DFT results

With HSE03, we obtain for a (0 1 0)-oriented monoclinic Mg₂C₃ surface in C2/m, #12 (d_slab = 11.6 Å) a surface EA of 2.2 eV.
Calculations on a (3 1 1)-oriented fluorite CaF₂ surface (d_slab = 11.5 Å) with HISS yield a surface EA of 1.1 eV.
Calculations on a (1 0 1)-oriented tetragonal BaDy₂PdO₅ surface in P4/mbm, #127 (top layer Dy, then 2 O, from the bulk band edges) with r²SCAN (remark: 4f levels left out) yield a surface EA of 1.7 eV.
Calculations on a (1 1 0)-oriented orthorhombic NaBeB₃O₆ surface in Pna2₁, #33 (top layer O, then Na, from the bulk band edges) with r²SCAN yield a surface EA of 1.8 eV.
With LDA, we obtain for the (100) surface of Na2MgSnSe4 in I-4 (17.2 Å film) a surface EA of 4.3 eV.
With HSE, we obtain for the (110) surface of MgZnSe2 in Pmc21 (ending in MgZnSe2 over MgZnSe2, from the bulk band edges) a surface EA of 3.6 eV.
Calculations on a (0 0 1)-oriented melilite-type Ba₂MgGe₂O₇ surface (top layer 2 Ba, then 2 O, from the bulk band edges) with HSE yield a surface EA of -1.2 eV.
Calculations on a (1 1 0)-oriented half-Heusler ZrPdGe surface (d_slab = 10.8 Å) with mTASK yield a surface EA of 3.0 eV.